1. tetragonal CaY2Sc (P4/mmm, #123): DFT-r2SCAN lightness (L*) 80, CIE a* 2, CIELAB yellow-blue coordinate b* 8, C*ab 8
2. monoclinic ScHf5C6 (C2/m, #12): DFT-r2SCAN lightness (L*) 73, CIE a* 1, CIELAB yellow-blue coordinate b* 8, C*ab 8
3. orthorhombic Pd6Cu5S (Immm, #71): DFT-r2SCAN lightness (L*) 81, CIE a* 0.00, CIELAB yellow-blue coordinate b* 4, C*ab 4
4. monoclinic Y2Ga5 (C2/m, #12): DFT-r2SCAN lightness (L*) 77, CIE a* 1, CIELAB yellow-blue coordinate b* -3, C*ab 3
5. tetragonal ScZr5Zn4 (P4/mmm, #123): DFT-r2SCAN lightness (L*) 80, CIE a* -2, CIELAB yellow-blue coordinate b* 2, C*ab 3
6. BaNi2Sb2 (I4/mmm): DFT-r2SCAN lightness (L*) 68, CIE a* 5, CIELAB yellow-blue coordinate b* 11, C*ab 12
7. VCo2Zn (Fm-3m): DFT-r2SCAN lightness (L*) 82, CIE a* -1, CIELAB yellow-blue coordinate b* -6, C*ab 6
8. cubic Sc3Zn3C (Fd-3m, #227): DFT-r2SCAN lightness (L*) 75, CIE a* 4, CIELAB yellow-blue coordinate b* 3, C*ab 5